DFT results

compound; space group; functional; result
Hf3Zn2In; P4/mmm; optB88-vdW; "cell volume V 116.1 Å³; number of formula units Z 1"
Al2ZnSrS5; P21/c; DFT (r2SCAN); "cell volume V (36 atoms) 867.6 Å³; volume per atom 24.10 Å³"
ThCr2Si2-type Co2LaSi2; -; DFT (r2SCAN); "cell volume V 162.1 Å³; number of formula units Z 2; volume per atom 16.21 Å³"
MgAg2GeS4; Aem2; DFT-PBEsol; "cell volume V 697.0 Å³; number of atoms in the cell 32"
In3Ga2AlP6; Pm; PET-OMat-S (machine-learned potential); "cell volume V (12 atoms) 282.1 Å³; volume per atom 23.51 Å³"
L12 AlFe3; -; vdW-DF; "cell volume V (Z = 1) 50.99 Å³; volume per atom 12.75 Å³"
Mg3Zn2CdSe3Te3; Cm; optB88-vdW; cell volume V (Z = 2) 698.3 Å³
AlBiBa2O6; R-3m; DFT (r2SCAN); "cell volume V (hexagonal axes, Z = 6) 855.0 Å³; volume per atom 14.25 Å³"
FeVB; Cmcm; DFT (r2SCAN); "cell volume V 118.7 Å³; number of atoms in the cell 12"
Zn3K2Se4; Ibam; hybrid DFT (HSE06); cell volume V (36 atoms) 951.1 Å³
Pb2Hg2SSe3; P3m1; DFT-PBEsol; "cell volume V 257.6 Å³; number of formula units Z 1; volume per atom 32.20 Å³"
pyrite-type SiO2; Pa-3; DFT-PBEsol; "cell volume V 88.24 Å³; number of atoms in the cell 12"